Simulation summary

Calculations on Zr3TiC2Ga2 (P3m1, #156) with PET-MAD-S 1.6 (machine-learned potential) yield a unit cell volume of 129.3 Å³ and a number of atoms in the cell of 8.
Calculations on CoIrGe2 (Pmn21, #31) with DFT-r2SCAN yield a cell volume (Z = 2) of 115.7 Å³.
With r²SCAN+rVV10, we obtain for P2Se (P-3m1, #164) a unit cell volume of 176.6 Å³ and a number of atoms in the cell of 9.
With DFT-PBEsol, we obtain for Na4MnN2S (P4/mmm) a volume of the conventional unit cell of 121.0 Å³ and a number of formula units Z of 1.
Calculations on V3Mn3RuGa (R-3m, #166) with DFT-r2SCAN yield a unit cell volume (hexagonal axes, 24 atoms) of 323.0 Å³.
Calculations on Ba2TcS4 (I4/mmm) with DFT-PBEsol yield a volume of the unit cell (14 atoms) of 329.1 Å³ and a volume per atom of 23.51 Å³.
Calculations on MgZrAl2 (P4/mmm, #123) with DFT-r2SCAN yield a conventional cell volume (4 atoms) of 73.20 Å³.
Calculations on titanyl nitrate (Cmc21, #36) with r²SCAN+rVV10 yield a volume of the unit cell of 480.0 Å³ and a number of formula units Z of 4.
With PET-OMat-S (machine-learned potential), we obtain for Ba2HfS4 (I4/mmm, #139) a conventional cell volume (Z = 2) of 390.9 Å³.
Calculations on NbIrGe (Pnma) with DFT-r2SCAN yield a cell volume of 187.0 Å³, a number of atoms in the cell of 12 and a volume per atom of 15.58 Å³.
With DFT (LDA), we obtain for famatinite-type In3GaAs4 a volume of the conventional unit cell of 414.4 Å³ and a number of formula units Z of 2.
Calculations on MgZn2S3 (Cmc21, #36) with DFT-r2SCAN yield a cell volume of 494.4 Å³ and a number of formula units Z of 4.